Simulation summary

r2SCAN meta-GGA gives CuS2O7 (P-1) (at 9 GPa) a V/N of 11.3 Å³ per atom.